[r²SCAN] AgY₅Si₂ [I4/mcm, No. 140]: C_abs/V of a small sphere in water (400–700 nm) = 25 μm²/μm³, C_abs/V of a small sphere in water (700–1350 nm) = 7.1 μm²/μm³
[r²SCAN] La2Rh3Ga2 [Cmcm]: C_abs/V of a small sphere in water (400–700 nm) = 13 μm²/μm³, C_abs/V of a small sphere in water (700–1350 nm) = 4.2 μm²/μm³
[r²SCAN] SnSc₆Ge₂Te₃ [C2/m, No. 12]: C_abs/V of a small sphere in water (400–700 nm) = 14 μm²/μm³, C_abs/V of a small sphere in water (700–1350 nm) = 5.0 μm²/μm³
[r²SCAN] In₈Au₂Rh₃ [Cmmm, No. 65]: C_abs/V of a small sphere in water (400–700 nm) = 19 μm²/μm³, C_abs/V of a small sphere in water (700–1350 nm) = 5.1 μm²/μm³
[r²SCAN] ScYAsSe [R3m, No. 160]: C_abs/V of a small sphere in water (400–700 nm) = 10 μm²/μm³, C_abs/V of a small sphere in water (700–1350 nm) = 9.4 μm²/μm³
[r²SCAN] BaAuZnGe2 [I-4m2]: C_abs/V of a small sphere in water (400–700 nm) = 13 μm²/μm³, C_abs/V of a small sphere in water (700–1350 nm) = 8.3 μm²/μm³
[r²SCAN] GaCu₈Ca₃ [R3m, No. 160]: C_abs/V of a small sphere in water (400–700 nm) = 22 μm²/μm³, C_abs/V of a small sphere in water (700–1350 nm) = 4.4 μm²/μm³
[r²SCAN] MoV₂Nb [Pmma, No. 51]: C_abs/V of a small sphere in water (400–700 nm) = 11 μm²/μm³, C_abs/V of a small sphere in water (700–1350 nm) = 3.6 μm²/μm³
[r²SCAN] InNi₂Mg₂ [Immm, No. 71]: C_abs/V of a small sphere in water (400–700 nm) = 17 μm²/μm³, C_abs/V of a small sphere in water (700–1350 nm) = 5.8 μm²/μm³
[r²SCAN] Pd₂SrP₂ [P4/mmm, No. 123]: C_abs/V of a small sphere in water (400–700 nm) = 24 μm²/μm³, C_abs/V of a small sphere in water (700–1350 nm) = 9.8 μm²/μm³
[r²SCAN] BaCuAgSn2 [I-4m2]: C_abs/V of a small sphere in water (400–700 nm) = 18 μm²/μm³, C_abs/V of a small sphere in water (700–1350 nm) = 10 μm²/μm³
[r²SCAN] Mo₃Nb₂ [P4/mmm, No. 123]: C_abs/V of a small sphere in water (400–700 nm) = 11 μm²/μm³, C_abs/V of a small sphere in water (700–1350 nm) = 3.8 μm²/μm³
[r²SCAN] In₂Zn₂Mg₂Sr [R3̄m, No. 166]: C_abs/V of a small sphere in water (400–700 nm) = 11 μm²/μm³, C_abs/V of a small sphere in water (700–1350 nm) = 4.0 μm²/μm³
[r²SCAN] Al₄Rh₂La₃ [C2/m, No. 12]: C_abs/V of a small sphere in water (400–700 nm) = 18 μm²/μm³, C_abs/V of a small sphere in water (700–1350 nm) = 4.7 μm²/μm³
[r²SCAN] ScYAs [I4/mmm, No. 139]: C_abs/V of a small sphere in water (400–700 nm) = 14 μm²/μm³, C_abs/V of a small sphere in water (700–1350 nm) = 8.3 μm²/μm³
[r²SCAN] Sn₇Pt₂Sr₃ [Cmmm, No. 65]: C_abs/V of a small sphere in water (400–700 nm) = 19 μm²/μm³, C_abs/V of a small sphere in water (700–1350 nm) = 5.5 μm²/μm³
[r²SCAN] Ga₈Rh₄Sc₃ [Fm3̄m, No. 225]: C_abs/V of a small sphere in water (400–700 nm) = 17 μm²/μm³, C_abs/V of a small sphere in water (700–1350 nm) = 7.2 μm²/μm³
[r²SCAN] HfTi3C2S2 [P3m1]: C_abs/V of a small sphere in water (400–700 nm) = 20 μm²/μm³, C_abs/V of a small sphere in water (700–1350 nm) = 6.4 μm²/μm³
[r²SCAN] PtIr₂Rh₃ [P4/mmm, No. 123]: C_abs/V of a small sphere in water (400–700 nm) = 6.8 μm²/μm³, C_abs/V of a small sphere in water (700–1350 nm) = 1.6 μm²/μm³
[r²SCAN] Zn₆AgPt₅ [Cmmm, No. 65]: C_abs/V of a small sphere in water (400–700 nm) = 22 μm²/μm³, C_abs/V of a small sphere in water (700–1350 nm) = 5.0 μm²/μm³
[r²SCAN] RhLaGeO [P4/nmm, No. 129]: C_abs/V of a small sphere in water (400–700 nm) = 17 μm²/μm³, C_abs/V of a small sphere in water (700–1350 nm) = 3.5 μm²/μm³
[r²SCAN] PtNb₁₄Ta [Cmmm, No. 65]: C_abs/V of a small sphere in water (400–700 nm) = 13 μm²/μm³, C_abs/V of a small sphere in water (700–1350 nm) = 3.3 μm²/μm³
[r²SCAN] Rh₃La [P6₃/mmc, No. 194]: C_abs/V of a small sphere in water (400–700 nm) = 13 μm²/μm³, C_abs/V of a small sphere in water (700–1350 nm) = 3.4 μm²/μm³
[r²SCAN] Ru₃CoMn₄ [P4/mmm, No. 123]: C_abs/V of a small sphere in water (400–700 nm) = 10 μm²/μm³, C_abs/V of a small sphere in water (700–1350 nm) = 4.6 μm²/μm³
[r²SCAN] AgCa₂Si [Fm3̄m, No. 225]: C_abs/V of a small sphere in water (400–700 nm) = 19 μm²/μm³, C_abs/V of a small sphere in water (700–1350 nm) = 7.3 μm²/μm³
[r²SCAN] Sn₂AlPd₉ [P4/mmm, No. 123]: C_abs/V of a small sphere in water (400–700 nm) = 13 μm²/μm³, C_abs/V of a small sphere in water (700–1350 nm) = 3.0 μm²/μm³
[r²SCAN] BiTiZr₄ [C2/c, No. 15]: C_abs/V of a small sphere in water (400–700 nm) = 14 μm²/μm³, C_abs/V of a small sphere in water (700–1350 nm) = 4.5 μm²/μm³
[r²SCAN] Au₂MgSr [Pnma, No. 62]: C_abs/V of a small sphere in water (400–700 nm) = 29 μm²/μm³, C_abs/V of a small sphere in water (700–1350 nm) = 5.1 μm²/μm³
[r²SCAN] TiIrPdZn [I-4m2]: C_abs/V of a small sphere in water (400–700 nm) = 11 μm²/μm³, C_abs/V of a small sphere in water (700–1350 nm) = 4.6 μm²/μm³
[r²SCAN] La₄O₃N [Pm3̄m, No. 221]: C_abs/V of a small sphere in water (400–700 nm) = 52 μm²/μm³, C_abs/V of a small sphere in water (700–1350 nm) = 5.3 μm²/μm³
[r²SCAN] RuPtO₄ [Cmmm, No. 65]: C_abs/V of a small sphere in water (400–700 nm) = 11 μm²/μm³, C_abs/V of a small sphere in water (700–1350 nm) = 4.4 μm²/μm³
[r²SCAN] GaCaF₆ [Fm3̄m, No. 225]: C_abs/V of a small sphere in water (400–700 nm) = 2.3 μm²/μm³, C_abs/V of a small sphere in water (700–1350 nm) = 1.3 μm²/μm³